Simulation summary

| Crystal | Space group | Case | Method | Surface energy γ [J/m2] |
|---|---|---|---|---|
| (111)-oriented ZrCuGa2 surface | P4/mmm | terminated by ZrCuGa2 over ZrCuGa2 | DFT (r2SCAN) | 1.7 |
| (10-11)-oriented AcAl3 surface | P6_3/mmc | - | DFT (r2SCAN) | 1.1 |